Simulation summary

According to r2SCAN, SnPbTi₂O₆ (space group No. 107) (remark: doubtful: two programs disagree under PBEsol) has a ν_VRH of 0.257, a longitudinal wave speed cL in a polycrystal of 4.547 km/s, a transverse wave speed cT in a polycrystalline solid of 2.599 km/s and a Debye characteristic temperature from elastic data of 363.1 K.
According to PBEsol, Ta7Ni (space group Pm-3) has a ν_VRH of 0.335, a longitudinal wave speed cL in a polycrystal of 4.406 km/s, a transverse wave speed cT in a polycrystalline solid of 2.197 km/s and a Debye characteristic temperature from elastic data of 285.1 K.
At the GAM level, Ni₆BSn₂ (space group No. 225) shows a ν_VRH of 0.309, a longitudinal wave speed cL in a polycrystal of 5.255 km/s, a transverse wave speed cT in a polycrystalline solid of 2.764 km/s and a Debye characteristic temperature from elastic data of 400.2 K.
According to PBEsol+U, Zr₃VO (space group No. 221) has a ν_VRH of 0.313, a longitudinal wave speed cL in a polycrystal of 5.955 km/s, a transverse wave speed cT in a polycrystalline solid of 3.107 km/s and a Debye characteristic temperature from elastic data of 402.6 K.
At the MACE-MPA-0 (machine-learned potential) level, Ca₂AlNbO₆ (space group No. 225) shows a ν_VRH of 0.268, a longitudinal wave speed cL in a polycrystal of 8.411 km/s, a transverse wave speed cT in a polycrystalline solid of 4.735 km/s and a Debye characteristic temperature from elastic data of 691.6 K.
At the r2SCAN level, CaNiF₆ (space group No. 148) (remark: doubtful: two programs disagree under PBEsol) shows a ν_VRH of 0.257.